DFT results

r2SCAN+rVV10 gives AlPTe4 [P-42c] an Al-projected mean phonon frequency of 282 cm^-1, a P-projected mean phonon frequency of 302 cm^-1 and a Te-projected mean phonon frequency of 90 cm^-1.
r2SCAN+rVV10 gives InSbTe3 [P21/m] a ⟨ωph⟩ of 92 cm^-1, a θD (from mean phonon frequency) of 176 K, a widest gap in the phonon density of states of 0 cm^-1, an energy of zero-point lattice vibrations of 17.1 meV atom⁻¹ and a constant-volume specific heat (Cv, 298 K) of 0.198 J g⁻¹ K⁻¹.
r2SCAN+rVV10 gives GaIrS3 [P21/m] a Ga-projected mean phonon frequency of 171 cm^-1, an Ir-projected mean phonon frequency of 155 cm^-1 and a S-projected mean phonon frequency of 297 cm^-1.
r²SCAN gives CsHSeO4 [P21/c] a Cs-projected mean phonon frequency of 57 cm^-1, a H-projected mean phonon frequency of 1594 cm^-1, a Se-projected mean phonon frequency of 315 cm^-1 and an O-projected mean phonon frequency of 422 cm^-1.